Crystal & Space group & Theory & Remark & Result & observed \\
\hline
Cr$_2$Ti$_3$Sn(PO$_4$)$_6$ & No. 1 & r2SCAN+U & - & energy above the ground-state hull 58 meV per atom; ρ$_{calc}$ 3.43 g/cc; formation energy with SOC -2.585 eV per atom & - \\
Cs2Tm2HfS6 & C2/m & r2SCAN+rVV10 & 4f levels left out & energy above the ground-state hull 0.0 meV per atom; ρ$_{calc}$ 5.13 g/cc; formation energy with SOC -2.102 eV per atom & - \\
AgBi(SO$_4$)$_2$ & No. 148 & r2SCAN meta-GGA & - & energy above the ground-state hull 32 meV per atom; cohesion energy 4.11 eV per atom; ρ$_{calc}$ 5.42 g/cc; formation energy with SOC -1.248 eV per atom & - \\
Bi$_4$MgO$_9$ & No. 13 & r2SCAN meta-GGA & - & energy above the ground-state hull 68 meV per atom; cohesion energy 3.90 eV per atom; ρ$_{calc}$ 8.38 g/cc; formation energy with SOC -1.169 eV per atom & - \\
Cs$_3$La$_2$YTe$_6$ & No. 12 & r2SCAN+rVV10 & - & energy above the ground-state hull 5 meV per atom; cohesion energy 4.24 eV per atom; ρ$_{calc}$ 5.10 g/cc; formation energy with SOC -1.720 eV per atom & - \\
Cd$_3$Al$_2$Si$_3$O$_{12}$ & No. 230 & r2SCAN meta-GGA & - & energy above the ground-state hull 0.0 meV per atom; cohesion energy 5.55 eV per atom; ρ$_{calc}$ 5.36 g/cc & - \\
K$_2$MgF$_4$ & No. 139 & r2SCAN meta-GGA & - & energy above the ground-state hull 0.0 meV per atom; cohesion energy 4.39 eV per atom; ρ$_{calc}$ 2.88 g/cc & density 2.88 g/cm³ (pycnometry) \\
cubic CsPbCl3 & Pm-3m & r2SCAN+rVV10 & - & energy above the ground-state hull 27 meV per atom; cohesion energy 3.37 eV per atom; ρ$_{calc}$ 4.16 g/cc; formation energy with SOC -1.749 eV per atom & density 4.168 g/cm³ (cubic perovskite, 323 K, X-ray) \\
ordered Cd$_{0.5}$Zn$_{0.5}$CoF$_4$ & No. 65 & r2SCAN+U & - & energy above the ground-state hull 23 meV per atom; ρ$_{calc}$ 4.96 g/cc & - \\
Hf2Fe2CoIrAl2 & P-4m2 & r2SCAN meta-GGA & - & energy above the ground-state hull 81 meV per atom; cohesion energy 5.67 eV per atom; ρ$_{calc}$ 11.54 g/cc; formation energy with SOC -0.538 eV per atom & - \\
Ag$_2$CuPO$_4$ & No. 1 & r2SCAN meta-GGA & - & energy above the ground-state hull 67 meV per atom; cohesion energy 4.30 eV per atom; ρ$_{calc}$ 6.10 g/cc & - \\
TlV$_5$S$_8$ & No. 8 & r2SCAN meta-GGA & - & energy above the ground-state hull 0.0 meV per atom; cohesion energy 4.67 eV per atom; ρ$_{calc}$ 4.63 g/cc; formation energy with SOC -1.153 eV per atom & TlV5S8 (C2): density 4.9 g/cm³ (measured density) \\
TiIrZnAl & No. 216 & r2SCAN meta-GGA & - & energy above the ground-state hull 0.0 meV per atom; cohesion energy 4.96 eV per atom; ρ$_{calc}$ 9.65 g/cc; formation energy with SOC -0.734 eV per atom & - \\
TlIn$_2$I$_3$ & No. 11 & r2SCAN+rVV10 & - & energy above the ground-state hull 3 meV per atom; cohesion energy 2.59 eV per atom; ρ$_{calc}$ 6.11 g/cc; formation energy with SOC -0.548 eV per atom & - \\
LiBiSe$_2$ & No. 166 & r2SCAN meta-GGA & - & energy above the ground-state hull 0.0 meV per atom; cohesion energy 3.05 eV per atom; ρ$_{calc}$ 6.38 g/cc; formation energy with SOC -0.744 eV per atom & - \\
BaAgSb & No. 194 & r2SCAN+rVV10 & - & energy above the ground-state hull 0.0 meV per atom; cohesion energy 3.66 eV per atom; ρ$_{calc}$ 6.52 g/cc; formation energy with SOC -0.926 eV per atom & - \\
CsLuSe$_2$ & No. 194 & r2SCAN+rVV10 & - & energy above the ground-state hull 0.0 meV per atom; cohesion energy 4.67 eV per atom; ρ$_{calc}$ 6.34 g/cc & - \\
Cs$_2$AlF$_5$ & No. 31 & r2SCAN meta-GGA & - & energy above the ground-state hull 0.0 meV per atom; cohesion energy 4.68 eV per atom; ρ$_{calc}$ 4.19 g/cc & - \\
Sn$_2$P$_2$S$_6$ & No. 12 & r2SCAN+rVV10 & - & energy above the ground-state hull 76 meV per atom; cohesion energy 3.60 eV per atom; ρ$_{calc}$ 3.21 g/cc; formation energy with SOC -0.348 eV per atom & Sn2P2S6 (monoclinic, first modification): density 3.55 g/cm³ (X-ray density) \\
NaFe$_3$Al$_6$Si$_6$O$_{21}$(BO$_3$)$_3$F & No. 160 & r2SCAN+U & - & energy above the ground-state hull 14 meV per atom; ρ$_{calc}$ 3.34 g/cc & density 3.3 g/cm³ (buergerite (tourmaline), average for natural mineral) \\
CsRb$_2$Ga$_3$F$_{12}$ & No. 166 & r2SCAN meta-GGA & - & energy above the ground-state hull 31 meV per atom; cohesion energy 4.18 eV per atom; ρ$_{calc}$ 4.21 g/cc & - \\
Sc$_3$In$_3$HfSe$_8$ & No. 166 & r2SCAN+rVV10 & - & energy above the ground-state hull 27 meV per atom; cohesion energy 4.66 eV per atom; ρ$_{calc}$ 5.46 g/cc; formation energy with SOC -1.396 eV per atom & - \\
Mg$_5$ZnO$_6$ & No. 12 & r2SCAN meta-GGA & - & energy above the ground-state hull 15 meV per atom; cohesion energy 4.99 eV per atom; ρ$_{calc}$ 4.18 g/cc & - \\
SrPdVO5 & P-1 & r2SCAN meta-GGA & - & energy above the ground-state hull 78 meV per atom; cohesion energy 5.26 eV per atom; ρ$_{calc}$ 4.99 g/cc & - \\